compound; space group; method; geometric thickness of one layer (without vdW radii) [angstrom]; interlayer spacing in the crystal [angstrom]; shortest interatomic distance between layers [angstrom]
CuZn(OH)₃Cl; P2₁/m; r²SCAN+rVV10; 3.89; 5.66; 2.31